{"formula": "indium selenide In3Se4", "sg": "R-3m", "case": "spin-orbit: if heavy", "xc": "phonons alone in r2SCAN, at 300 K", "resistivity due to phonon scattering at 300 K, calculated with the r2SCAN functional and any correction for spin-orbit interaction [μΩ-cm]": 98.56, "electron λ_mfp (300 K, r2SCAN, any SOC correction applied) [nm]": 5.1}
{"formula": "lanthanum nickel boride LaNi2B2", "sg": "I4/mmm", "case": "spin-orbit: if heavy", "xc": "phonons alone in r2SCAN, at 300 K", "resistivity due to phonon scattering at 300 K, calculated with the r2SCAN functional and any correction for spin-orbit interaction [μΩ-cm]": 21.57, "electron λ_mfp (300 K, r2SCAN, any SOC correction applied) [nm]": 4.9}
{"formula": "Ac2MgCd3Al4", "sg": "P-4m2", "case": "spin-orbit: if heavy", "xc": "the Boltzmann equation for a metal (on r2SCAN's electron-phonon coupling, with PBEsol's spin-orbit correction)", "resistivity due to phonon scattering at 300 K, calculated with the r2SCAN functional and any correction for spin-orbit interaction [μΩ-cm]": 16.05, "r2SCAN electron-phonon resistivity at 300 K in the lowest-resistivity direction, including any SOC correction [μΩ-cm]": 14.01, "ρ_max/ρ_min over directions (r2SCAN, SOC-corrected where applicable)": 1.62, "electron λ_mfp (300 K, r2SCAN, any SOC correction applied) [nm]": 15.6, "r2SCAN Drude scattering time τ of electrons at 300 K, including any SOC correction [fs]": 18.0, "electrical resistivity of a square nanowire 8 nm wide at 300 K (r2SCAN, with any SOC correction) [μΩ-cm]": 41.2}
{"formula": "potassium hafnium nitride KHf4N5", "sg": "R-3m", "case": "spin-orbit: if heavy", "xc": "the Boltzmann equation for a metal (on r2SCAN's electron-phonon coupling, with PBEsol's spin-orbit correction)", "resistivity due to phonon scattering at 300 K, calculated with the r2SCAN functional and any correction for spin-orbit interaction [μΩ-cm]": 81.36, "smallest principal value of the phonon-limited resistivity tensor at 300 K [μΩ-cm]": 55.47, "ratio of the largest to the smallest principal resistivity": 22.10, "electron λ_mfp (300 K, r2SCAN, any SOC correction applied) [nm]": 3.7, "r2SCAN Drude scattering time τ of electrons at 300 K, including any SOC correction [fs]": 5.6, "electrical resistivity of a square nanowire 8 nm wide at 300 K (r2SCAN, with any SOC correction) [μΩ-cm]": 69.6}
{"formula": "intermetallic Ba2Ag2Sn", "sg": "Immm", "case": "spin-orbit: if heavy", "xc": "the Boltzmann equation for a metal (on r2SCAN's electron-phonon coupling, with PBEsol's spin-orbit correction)", "resistivity due to phonon scattering at 300 K, calculated with the r2SCAN functional and any correction for spin-orbit interaction [μΩ-cm]": 52.73, "smallest principal value of the phonon-limited resistivity tensor at 300 K [μΩ-cm]": 30.11, "ratio of the largest to the smallest principal resistivity": 3.31, "electron λ_mfp (300 K, r2SCAN, any SOC correction applied) [nm]": 13.4, "r2SCAN Drude scattering time τ of electrons at 300 K, including any SOC correction [fs]": 21.5, "electrical resistivity of a square nanowire 8 nm wide at 300 K (r2SCAN, with any SOC correction) [μΩ-cm]": 50.0}